Computed values

SrHfPtAu2 (No. 47) was studied in r2SCAN, where its magnetic moment equals 0.00 μB/formula unit.
Within r2SCAN, Ta6RhAu (No. 200) is found to have a total magnetic moment of 0.00 μB per formula unit.
Within optB86b-vdW, L12-ordered CoPt3 is found to have a magnetic moment of 2.87 μB per formula unit.
PdSc15O16(SeO3)8 (P1) was studied in r2SCAN (remark: the magnetic order is undecided), where its net magnetic moment equals 1.00 μB per formula unit.
Li3Pd2Be13 (No. 187) was studied in r2SCAN, where its net magnetic moment equals 0.00 μB/formula unit.
Na7O2(PO4) (P213) was studied in PBEsol, where its magnetic moment per formula unit equals 0.00 μB.
Within r²SCAN+rVV10, lead diselenide (No. 140) is found to have a net magnetic moment per formula unit of 0.00 μB.
LaMn2Si2N (No. 65) was studied in PBEsol, where its total spin moment equals 0.00 μB per formula unit.
CaBiAlTiO6 (No. 146) was studied in r2SCAN, where its magnetic moment per formula unit equals 0.00 μB.
K2Cu2HfTe4 (C2/m) was studied in r2SCAN, where its net magnetic moment per formula unit equals 0.00 μB.
Within WC, L12 Fe3Pt (Pm-3m) is found to have a net magnetic moment of 8.61 μB per formula unit.
Within AM05, Sc2MnRh3 (No. 164) is found to have a magnetic moment per formula unit of 4.48 μB.
Within r2SCAN, LiNi4O5 (No. 87) is found to have a net moment of 0.00 μB per formula unit.
Within PBE0, K2NbO3(OH) (No. 7) is found to have a magnetic moment per formula unit of 0.00 μB.
Within r²SCAN+rVV10, Co4V2Si3Ge (No. 38) (remark: another spin order may be lower) is found to have a total magnetic moment of 5.11 μB per formula unit.
Within r2SCAN, iron digermanide (No. 225) is found to have a total spin moment of 0.00 μB/formula unit.